Computed values

According to PBE+D3(BJ), InVN$_2$Cl$_2$ in Cm has a unit-cell volume (12 atoms) of 225.1 Å³ and a volume per atom of 18.76 Å³.
At the r²SCAN level, ZrTiZnGa in I-4m2 shows a unit-cell volume of 135.4 Å³, a number of formula units Z of 2 and a volume per atom of 16.92 Å³.